Computed values

NbTa$_2$C$_2$N (Cm, no. 8) by HISS → unit cell volume 265.1 Å³, number of atoms in the cell 24